DFT results

CaPd3Bi in Imma; r²SCAN; reflectance (450 nm): 53 %; reflectance (550 nm): 55 %; reflectance (633 nm): 58 %; reflectance (650 nm): 59 %